Simulation summary

formula	space group	theory	result
Tl4AgNp3O12	Im-3m	HSE06	max. abs. magnetic moment per Np atom (within atomic spheres) 0.89 μB
CaCu₃Mn₂Ru₂O₁₂	C2/m	HSE06	max. abs. magnetic moment per Mn atom (within atomic spheres) 3.32 μB; max. abs. magnetic moment per Ru atom (within atomic spheres) 1.44 μB; max. abs. magnetic moment per Cu atom (within atomic spheres) 0.70 μB